Simulation summary

Calculations on Ba2 Bi4 In2 Y1 in C2/m with r2SCAN+rVV10 yield an E above hull of 44 meV atom⁻¹, a cohesive energy of 3.47 eV/atom, a total density of states (TDOS) at EF of 0.31 per eV per atom, an unenhanced Sommerfeld coefficient γ of 6.66 mJ/(mol K²), a D_calc of 7.59 g cm⁻³ and a formation energy per atom including spin-orbit coupling of -0.760 eV/atom.